Computed values

Calculations on Pd$_6$SbTe$_2$ (I4mm, no. 107) with r2SCAN meta-GGA yield a nearest neighbours (Pd–Te) of 2.61 Å, a nearest neighbours (Pd–Sb) of 2.80 Å and a nearest neighbours (Pd–Pd) of 2.81 Å. Calculations on KTlBeF6 (P21/m) with r2SCAN meta-GGA yield a nearest neighbours (Be–F) of 1.53 Å, a nearest neighbours (Tl–F) of 2.21 Å and a nearest neighbours (K–F) of 2.72 Å. With r2SCAN meta-GGA, we obtain for Ba2MgAg6Al (R-3m) a nearest neighbours (Ag–Al) of 2.55 Å, a nearest neighbours (Mg–Ag) of 2.75 Å and a nearest neighbours (Ba–Ag) of 3.50 Å. Calculations on ZnPt(CN)4 (P42/mcm) with r2SCAN meta-GGA yield a nearest neighbours (C–N) of 1.16 Å, a nearest neighbours (Zn–N) of 1.95 Å and a nearest neighbours (Pt–C) of 1.97 Å.